Computed values

With r2SCAN+rVV10, we obtain for HgZnBe₂Te₄ in Pmm2, no. 25 a conventional cell volume (8 atoms) of 213.9 Å³ and a volume per atom of 26.74 Å³.